Simulation summary

Within r²SCAN, amorphous Mg53Si47 oxide (remark: a learned potential made the glass) is found to have a formation energy of -2.930 eV/atom.